Simulation summary

compound	space group	functional	unscreened Drude ħω_p [eV]	lowest bare plasma energy over all polarisations [eV]	position of the lowest plasmon resonance [eV]	plasmonic figure of merit −ε′/ε″ at 633 nm	solar energy absorption of an opaque layer [%]	visible light transmittance of a 10 nm film [%]
orthorhombic Sr$_{3}$Ni$_{3}$Ga$_{8}$	Immm	DFT (r2SCAN)	3.37	3.01	13.06	0.14	42	25